When Ni₃AuC (Pm3̄m, #221) is calculated with HSE06 (remark: doubtful: it includes the strain energy of another functional's geometry), the ΔEf is 0.2 eV/atom.
When GdCu5 (P6/mmm) is calculated with r2SCAN, the ΔEf is -0.2 eV/atom.
When MgScNi (I4mm, #107) is calculated with PET-OMat-S (machine-learned potential), the ΔEf is -0.3 eV/atom.
When Ta₇W₂ReSb₂ (P4̄m2, #115) is calculated with r2SCAN+rVV10, the ΔEf is -0.1 eV/atom.
We ran HSE06+D3(BJ) on HfTaSnSe₆ (P3m1, #156) and found that its ΔEf is -0.9 eV/atom.
We ran r2SCAN on a configurationally random alloy of La₃Ta₀.₅Sb₀.₅O₇ (Cmcm, #63) and found that its ΔEf is -3.4 eV/atom.
We ran r2SCAN on VRuRh₅Ir (Immm, #71) and found that its ΔEf is -0.2 eV/atom.
We ran r2SCAN+rVV10 on Mg₂ZnO₃ (Pnma, #62) and found that its ΔEf is -2.6 eV/atom.
When Ba₃SrNb₂O₉ (P6₃/m, #176) is calculated with HSE06, the ΔEf is -3.0 eV/atom.
When Pd₂InSn (Pmmm, #47) is calculated with r2SCAN, the ΔEf is -0.3 eV/atom.
We ran r2SCAN on LaCu₂In₂ (I4/mmm, #139) and found that its ΔEf is -0.4 eV/atom.
When Cu5Ge2 (R-3m) is calculated with r2SCAN, the ΔEf is 0.1 eV/atom.
We ran r2SCAN on TiSiCSn (R3m, #160) and found that its ΔEf is 0.5 eV/atom.
We ran PBEsol on FePt₃B₂ (Fmm2, #42) and found that its ΔEf is 0.0 eV/atom.
We ran r2SCAN on NaPtTeO₆ (P3̄1c, #163) and found that its ΔEf is -1.0 eV/atom.
We ran r2SCAN on Zr₃Ni₂Zn₉ (Immm, #71) and found that its ΔEf is -0.3 eV/atom.
When TaNb₃BiN₃ (Cm, #8) is calculated with optB88-vdW (remark: doubtful: it includes the strain energy of another functional's geometry), the ΔEf is -0.6 eV/atom.
We ran rSCAN on VCu₃ (Pm3̄m, #221) and found that its ΔEf is 0.2 eV/atom.
We ran r2SCAN on Ba₃Zn₈Ga₃ (C2/m, #12) and found that its ΔEf is -0.3 eV/atom.
When MgTi₂ (Cmcm, #63) is calculated with r2SCAN, the ΔEf is 0.1 eV/atom.
When C6H5ClN6 (Pc) is calculated with r2SCAN+rVV10, the ΔEf is 0.0 eV/atom.
When Y4PdPtAl2 (Pmm2) is calculated with PBEsol, the ΔEf is -0.7 eV/atom.
We ran BLYP on SrCaIr4Ge4 (Cmmm) and found that its ΔEf is -0.6 eV/atom.
We ran PET-OMAD-S (machine-learned potential) on AuAg2Sb4 (C2/m) and found that its ΔEf is 0.1 eV/atom.